Calculated properties

| Compound | Space group | Functional | Result |
|---|---|---|---|
| layered LiVO₂ | R-3m | r²SCAN | conventional cell volume (hexagonal axes, Z = 3) 105.5 Å³; volume per atom 8.790 Å³ |
| HfV₂C₂ | R-3m | r²SCAN | conventional cell volume (hexagonal axes, 15 atoms) 173.7 Å³ |
| Y₂ScB₄N | R-3m | r²SCAN | conventional cell volume (hexagonal axes, 48 atoms) 573.6 Å³ |
| K₅Co₂F₁₂ | C2/m | r²SCAN+U | conventional cell volume (38 atoms) 617.1 Å³ |
| Ag₂CdSiO₄ | I-4 | r²SCAN+rVV10 | conventional cell volume (Z = 2) 209.3 Å³ |
| ordered SrCd₀.₅Zn₀.₅OS | P3m1 | r²SCAN | conventional cell volume 163.0 Å³; number of atoms in the cell 8 |
| RbKSn2O3 | R-3m | PBEsol | conventional cell volume (hexagonal axes) 462.2 Å³; number of formula units Z 3 |
| CuSO4·5H2O | P-1 | vdW-DF2 | conventional cell volume (42 atoms) 384.7 Å³; volume per atom 9.160 Å³ |